Within r2SCAN, intermetallic Li8AuIn2 (R-3m) is found to have an energy above the ground-state hull of 9 meV atom⁻¹, a cohesive energy of the solid of 2.23 eV per atom, a DOS at the Fermi level of 0.30 per eV per atom, an unenhanced Sommerfeld coefficient γ of 7.8 mJ/(mol K²), a density ρ of 4.21 g/cm³ and a formation energy per atom including spin-orbit coupling of -0.341 eV per atom. intermetallic BaPd2Al5 (Immm) was studied in r2SCAN, where its energy above the ground-state hull equals 0.0 meV atom⁻¹, its cohesive energy of the solid equals 4.16 eV per atom, its DOS at the Fermi level equals 0.30 per eV per atom, its unenhanced Sommerfeld coefficient γ equals 5.60 mJ/(mol K²) and its density ρ equals 5.07 g/cm³. HfTi2InB (hafnium titanium indium boride) (P4/mmm) was studied in PBEsol+DMFT, where its linear specific heat coefficient γ equals 9.685 mJ/(mol K²). calcium disulphide (CaS2) (I4/mcm) was studied in r2SCAN, where its S at 298.15 K equals 83.19 J/(mol K). Within r2SCAN, intermetallic Y3ScZn (Cmcm) is found to have an energy above the ground-state hull of 59 meV atom⁻¹, a cohesive energy of the solid of 3.68 eV per atom, a DOS at the Fermi level of 0.96 per eV per atom, an unenhanced Sommerfeld coefficient γ of 11.35 mJ/(mol K²) and a density ρ of 4.61 g/cm³. Within PBEsol+DMFT, Co3Si (cobalt silicide) (Pmmn) is found to have a linear specific heat coefficient γ of 34.600 mJ/(mol K²). rhombohedral barium metatitanate (BaTiO3) (R3m) was studied in PBEsol, where its lowest zone-center optical phonon frequency (negative if imaginary) equals 163.5 cm⁻¹, its directionally averaged linear coefficient of thermal expansion (CTE) at 300 K equals 6.738 ppm/K, its CTE perpendicular to c at 300 K equals 7.662 ppm/K, its α_c at 300 K equals 4.892 ppm/K, its mode-averaged Grüneisen parameter at T = 300 K equals 0.944 and its C_p at 300 K equals 102.00 J/(mol K). Experimentally, BaTiO3 (P4mm) has a linear thermal expansion coefficient of 9.6 10⁻⁶/K (unstrained bulk), a linear thermal expansion coefficient of 6.2 10⁻⁶/K (single crystal, along c, 277 to 293 K) and a heat capacity of 102.5 J/(mol K) (298 K). Experimentally, BaTiO3 (tetragonal perovskite, P4mm) has a Grüneisen parameter of 1 (293 K). Experimentally, BaTiO3 (tetragonal, P4mm) has a linear thermal expansion coefficient of 15.7 10⁻⁶/K (single crystal, in the basal plane, 293 K). Ni5Sb2 was studied in r2SCAN, where its relative volume of formation equals -19.6 %, its ΔH_f equals -84.7 kJ/mol, its energy relative to competing phases equals 13.3 kJ/mol, its Young's modulus equals 156 GPa, its bulk modulus B equals 165 GPa and its rigidity modulus equals 58 GPa.